First-principles data

Q: What does r2SCAN+rVV10 give for cesium magnesium chloride (CsMgCl3) (P63/mmc, hexagonal)?
A: The unit cell volume (Z = 2) is 274.0 Å³.

Q: What does GGA-PBE give for lanthanum titanium ruthenium oxide (La2TiRuO6) (P4/mmm, tetragonal)?
A: The unit-cell volume (Z = 1) is 124.9 Å³.

Q: What does r²SCAN give for barium palladium aluminum silicide (BaPd4AlSi2) (P4/mmm, tetragonal)?
A: The conventional cell volume is 152.2 Å³ and the number of atoms in the cell is 8.

Task: estimate the r²SCAN result for NiGe (Pm-3m).
Answer: cell volume 25.31 Å³, number of atoms in the cell 2 and volume per atom 12.66 Å³

Q: What does HSE give for TiW2Pt2Al3 (P4mm)?
A: The unit cell volume (8 atoms) is 121.1 Å³.

Task: estimate the r2SCAN+rVV10 result for Th5N6H2 (R-3m, rhombohedral).
Answer: conventional cell volume (hexagonal axes, Z = 3) 622.4 Å³ and volume per atom 15.96 Å³

Q: What does PBE+D3(BJ) give for tantalum selenide (TaSe2) (P63/mmc, hexagonal)?
A: The unit cell volume is 129.0 Å³ and the number of atoms in the cell is 6.

Q: What does PBE+D3(BJ) give for CdHgSeTe (P3m1)?
A: The unit cell volume (4 atoms) is 129.7 Å³.

Task: estimate the GGA-PBEsol result for CrMnPt6 (P4/mmm).
Answer: unit cell volume (8 atoms) 115.5 Å³

Q: What does PET-OMat-S (machine-learned potential) give for magnesium chromium oxide (MgCr2O4) (I41/amd, tetragonal) (remark: doubtful)?
A: The volume of the unit cell is 305.6 Å³ and the number of formula units Z is 4.

Task: estimate the MACE-MPA-0 (machine-learned potential) result for niobium zirconium tantalum silicide (NbZrTa2Si8) (Amm2, orthorhombic).
Answer: volume of the unit cell (24 atoms) 365.0 Å³ and volume per atom 15.21 Å³

Task: estimate the HSE result for Sn2Sb2Te5 (Cm).
Answer: volume of the conventional unit cell 607.9 Å³ and number of formula units Z 2

Task: estimate the r²SCAN result for PbGe11Si2 (R3m).
Answer: unit cell volume (hexagonal axes) 990.0 Å³ and number of formula units Z 3

Task: estimate the r²SCAN result for intermetallic Sr3Al2In4 (C2/m, monoclinic).
Answer: cell volume V 524.8 Å³ and number of atoms in the cell 18

Q: What does SevenNet-l3i5+D3(BJ) (machine-learned potential) give for Sc2ZrGeO7 (Cmc21, orthorhombic)?
A: The volume of the conventional unit cell (Z = 4) is 524.9 Å³.

Task: estimate the r2SCAN+SOC result for intermetallic Rb2CuBi (Cmcm, orthorhombic).
Answer: unit cell volume (16 atoms) 608.3 Å³